DFT results

Q: What does DFT (r2SCAN) give for cubic ordered Cd0.75Zn0.25S (P-43m) (remark: signs depend on the cell's orientation)?
A: The electrons' part of the Pockels coefficient (r41) is -1.90 pm/V.

Task: estimate the DFT (r2SCAN) result for CsIO3 (R3m) (remark: signs depend on the cell's orientation).
Answer: electrons' part of the Pockels coefficient (r33) -2.07 pm/V, electrons' part of the Pockels coefficient (r51) -1.88 pm/V, electrons' part of the Pockels coefficient (r13) -1.65 pm/V and electrons' part of the Pockels coefficient (r22) 1.08 pm/V

Q: What does DFT (r2SCAN) give for hexagonal Y2AgCuO4 (yttrium silver copper oxide) (P-6m2) (remark: signs depend on the cell's orientation)?
A: The electrons' part of the Pockels coefficient (r22) is -0.32 pm/V.

Q: What does DFT (r2SCAN) give for β-AgVO3 (Cm) (remark: signs depend on the cell's orientation)?
A: The electrons' part of the Pockels coefficient (r31) is -0.07 pm/V, the electrons' part of the Pockels coefficient (r62) is 0.04 pm/V, the electrons' part of the Pockels coefficient (r51) is -0.12 pm/V, the electrons' part of the Pockels coefficient (r42) is 0.56 pm/V, the electrons' part of the Pockels coefficient (r33) is -0.79 pm/V and the electrons' part of the Pockels coefficient (r21) is 0.07 pm/V.

Task: estimate the r²SCAN and r²SCAN+rVV10 result for orthorhombic HgGeSe (Pmn21) (remark: signs depend on the cell's orientation).
Answer: electrons' part of the Pockels coefficient (r33) 1.19 pm/V, electrons' part of the Pockels coefficient (r13) 0.25 pm/V, electrons' part of the Pockels coefficient (r23) 0.05 pm/V, electrons' part of the Pockels coefficient (r42) 0.05 pm/V and electrons' part of the Pockels coefficient (r51) 0.21 pm/V

Q: What does r²SCAN and r²SCAN+rVV10 give for tetragonal BiSr4SbO (I4mm) (remark: signs depend on the cell's orientation)?
A: The electrons' part of the Pockels coefficient (r13) is 0.51 pm/V, the electrons' part of the Pockels coefficient (r51) is 0.55 pm/V and the electrons' part of the Pockels coefficient (r33) is -0.74 pm/V.

Q: What does DFT (r2SCAN) give for Ti3GeO8 (C222) (remark: signs depend on the cell's orientation)?
A: The electrons' part of the Pockels coefficient (r63) is -0.92 pm/V, the electrons' part of the Pockels coefficient (r41) is -0.93 pm/V and the electrons' part of the Pockels coefficient (r52) is -0.91 pm/V.

Q: What does DFT (r2SCAN) give for La3Bi5O12 (I-43m) (remark: signs depend on the cell's orientation)?
A: The electrons' part of the Pockels coefficient (r41) is -0.73 pm/V.